DFT results

Compound & Space group & Theory & Imaginary part of the dielectric constant due to interband transitions at 0.5 eV & Imaginary part of the dielectric constant due to interband transitions at 0.75 eV & Imaginary part of the dielectric constant due to interband transitions at 1 eV & Imaginary part of the dielectric constant due to interband transitions at 1.25 eV & Imaginary part of the dielectric constant due to interband transitions at 1.5 eV & Imaginary part of the dielectric constant due to interband transitions at 2 eV \\
\hline
Pd$_8$Ca$_2$As & Amm2 & r2SCAN & 56 & 46 & 43 & 33 & 28 & 20 \\